Task: estimate the r2SCAN result for LaScNi2Si4 [Amm2].
Answer: PDOS(E_F) of lanthanum 5d orbitals per eV per atom of La 0.45, PDOS(E_F) of lanthanum 4f orbitals per eV per atom of La 0.080, PDOS(E_F) of scandium 3d orbitals per eV per atom of Sc 0.58, PDOS(E_F) of nickel 3d orbitals per eV per atom of Ni 0.33 and PDOS(E_F) of silicon 3p orbitals per eV per atom of Si 0.20

Task: estimate the r2SCAN result for Gd2Pt3InGa4 [Cmc21].
Answer: PDOS(E_F) of gadolinium 5d orbitals per eV per atom of Gd 0.56, PDOS(E_F) of gadolinium 4f orbitals per eV per atom of Gd 0.047, PDOS(E_F) of platinum 5d orbitals per eV per atom of Pt 0.21, PDOS(E_F) of indium 5s orbitals per eV per atom of In 0.069, PDOS(E_F) of indium 5p orbitals per eV per atom of In 0.30 and PDOS(E_F) of gallium 4s orbitals per eV per atom of Ga 0.048

Task: estimate the r2SCAN result for ScNiSn2 [Cmcm].
Answer: PDOS(E_F) of scandium 3d orbitals per eV per atom of Sc 0.79, PDOS(E_F) of nickel 3d orbitals per eV per atom of Ni 0.38, PDOS(E_F) of tin 5s orbitals per eV per atom of Sn 0.038 and PDOS(E_F) of tin 5p orbitals per eV per atom of Sn 0.20

Task: estimate the r2SCAN result for Mn2AsP [Pmma].
Answer: PDOS(E_F) of manganese 3d orbitals per eV per atom of Mn 0.46, PDOS(E_F) of arsenic 4s orbitals per eV per atom of As 0.030, PDOS(E_F) of arsenic 4p orbitals per eV per atom of As 0.30 and PDOS(E_F) of phosphorus 3p orbitals per eV per atom of P 0.30

Q: What does r2SCAN give for SrIrP [P213]?
A: The PDOS(E_F) of strontium 4d orbitals per eV per atom of Sr is 0.15, the PDOS(E_F) of iridium 5d orbitals per eV per atom of Ir is 0.24 and the PDOS(E_F) of phosphorus 3p orbitals per eV per atom of P is 0.17.

Task: estimate the r2SCAN result for NbFeB [P-62m].
Answer: PDOS(E_F) of niobium 4d orbitals per eV per atom of Nb 0.49, PDOS(E_F) of iron 3d orbitals per eV per atom of Fe 0.54 and PDOS(E_F) of boron 2p orbitals per eV per atom of B 0.13

Q: What does r2SCAN give for TiPdAg [P4/nmm]?
A: The PDOS(E_F) of titanium 3d orbitals per eV per atom of Ti is 0.80, the PDOS(E_F) of palladium 4d orbitals per eV per atom of Pd is 0.22 and the PDOS(E_F) of silver 4d orbitals per eV per atom of Ag is 0.036.

Q: What does r2SCAN give for Ni2Pd2Pt [Immm]?
A: The PDOS(E_F) of nickel 3d orbitals per eV per atom of Ni is 1.45, the PDOS(E_F) of palladium 4d orbitals per eV per atom of Pd is 0.74 and the PDOS(E_F) of platinum 5d orbitals per eV per atom of Pt is 0.52.

Q: What does r2SCAN give for Sc6NiSe2 [P-62m]?
A: The PDOS(E_F) of scandium 3d orbitals per eV per atom of Sc is 1.25, the PDOS(E_F) of nickel 3d orbitals per eV per atom of Ni is 0.51 and the PDOS(E_F) of selenium 4p orbitals per eV per atom of Se is 0.044.

Task: estimate the r2SCAN result for ZrFe4Ga [F-43m].
Answer: PDOS(E_F) of zirconium 4d orbitals per eV per atom of Zr 0.73, PDOS(E_F) of iron 3d orbitals per eV per atom of Fe 0.92, PDOS(E_F) of gallium 4s orbitals per eV per atom of Ga 0.024 and PDOS(E_F) of gallium 4p orbitals per eV per atom of Ga 0.37

Q: What does r2SCAN+rVV10 give for La3Se2S [Immm]?
A: The PDOS(E_F) of lanthanum 5d orbitals per eV per atom of La is 0.83, the PDOS(E_F) of lanthanum 4f orbitals per eV per atom of La is 0.21, the PDOS(E_F) of selenium 4p orbitals per eV per atom of Se is 0.065 and the PDOS(E_F) of sulfur 3p orbitals per eV per atom of S is 0.061.

Task: estimate the r2SCAN result for ErRuGa3 [Pm-3m].
Answer: PDOS(E_F) of erbium 5d orbitals per eV per atom of Er 0.31, PDOS(E_F) of ruthenium 4d orbitals per eV per atom of Ru 0.57, PDOS(E_F) of gallium 4s orbitals per eV per atom of Ga 0.035 and PDOS(E_F) of gallium 4p orbitals per eV per atom of Ga 0.17

Task: estimate the r2SCAN result for PtZn2Ga [C2/m].
Answer: PDOS(E_F) of platinum 5d orbitals per eV per atom of Pt 0.18, PDOS(E_F) of zinc 3d orbitals per eV per atom of Zn 0.008, PDOS(E_F) of gallium 4s orbitals per eV per atom of Ga 0.048 and PDOS(E_F) of gallium 4p orbitals per eV per atom of Ga 0.29

Task: estimate the r2SCAN+rVV10 result for Ba3In8Bi3 [Immm].
Answer: PDOS(E_F) of barium 5d orbitals per eV per atom of Ba 0.29, PDOS(E_F) of indium 5s orbitals per eV per atom of In 0.053, PDOS(E_F) of indium 5p orbitals per eV per atom of In 0.21, PDOS(E_F) of bismuth 6s orbitals per eV per atom of Bi 0.046 and PDOS(E_F) of bismuth 6p orbitals per eV per atom of Bi 0.41

Task: estimate the r2SCAN result for Y3Zn2In3 [Cmcm].
Answer: PDOS(E_F) of yttrium 4d orbitals per eV per atom of Y 0.76, PDOS(E_F) of zinc 3d orbitals per eV per atom of Zn 0.012, PDOS(E_F) of indium 5s orbitals per eV per atom of In 0.020 and PDOS(E_F) of indium 5p orbitals per eV per atom of In 0.24

Q: What does r2SCAN give for Sc2Pt2Si [C2/c]?
A: The PDOS(E_F) of scandium 3d orbitals per eV per atom of Sc is 0.62, the PDOS(E_F) of platinum 5d orbitals per eV per atom of Pt is 0.12 and the PDOS(E_F) of silicon 3p orbitals per eV per atom of Si is 0.27.

Q: What does r2SCAN give for La6NiRh2 [P21/c]?
A: The PDOS(E_F) of lanthanum 5d orbitals per eV per atom of La is 1.13, the PDOS(E_F) of lanthanum 4f orbitals per eV per atom of La is 0.10, the PDOS(E_F) of nickel 3d orbitals per eV per atom of Ni is 0.24 and the PDOS(E_F) of rhodium 4d orbitals per eV per atom of Rh is 0.21.

Task: estimate the r2SCAN result for Ho2RuB6 [Pbam].
Answer: PDOS(E_F) of holmium 5d orbitals per eV per atom of Ho 0.19, PDOS(E_F) of ruthenium 4d orbitals per eV per atom of Ru 0.15 and PDOS(E_F) of boron 2p orbitals per eV per atom of B 0.033

Q: What does r2SCAN give for Zr2Ir3Al [P63/mmc]?
A: The PDOS(E_F) of zirconium 4d orbitals per eV per atom of Zr is 0.86, the PDOS(E_F) of iridium 5d orbitals per eV per atom of Ir is 0.43 and the PDOS(E_F) of aluminum 3p orbitals per eV per atom of Al is 0.47.

Task: estimate the r2SCAN result for C14 Laves phase Na2Ba.
Answer: PDOS(E_F) of barium 5d orbitals per eV per atom of Ba 1.13

Q: What does r2SCAN give for La2NiAl7 [I41md]?
A: The PDOS(E_F) of lanthanum 5d orbitals per eV per atom of La is 0.31, the PDOS(E_F) of lanthanum 4f orbitals per eV per atom of La is 0.060, the PDOS(E_F) of nickel 3d orbitals per eV per atom of Ni is 0.18 and the PDOS(E_F) of aluminum 3p orbitals per eV per atom of Al is 0.12.

Q: What does r2SCAN+rVV10 give for BiSb9 [Cm]?
A: The PDOS(E_F) of bismuth 6s orbitals per eV per atom of Bi is 0.006, the PDOS(E_F) of bismuth 6p orbitals per eV per atom of Bi is 0.037, the PDOS(E_F) of antimony 5s orbitals per eV per atom of Sb is 0.007 and the PDOS(E_F) of antimony 5p orbitals per eV per atom of Sb is 0.029.

Q: What does r2SCAN give for MoNiPt2 [I4/mmm]?
A: The PDOS(E_F) of molybdenum 4d orbitals per eV per atom of Mo is 1.32, the PDOS(E_F) of nickel 3d orbitals per eV per atom of Ni is 0.60 and the PDOS(E_F) of platinum 5d orbitals per eV per atom of Pt is 0.32.

Task: estimate the r2SCAN+rVV10 result for GaCr2Te4 [Fd-3m].
Answer: PDOS(E_F) of gallium 4s orbitals per eV per atom of Ga 0.11, PDOS(E_F) of gallium 4p orbitals per eV per atom of Ga 0.16, PDOS(E_F) of chromium 3d orbitals per eV per atom of Cr 0.45, PDOS(E_F) of tellurium 5s orbitals per eV per atom of Te 0.032 and PDOS(E_F) of tellurium 5p orbitals per eV per atom of Te 0.16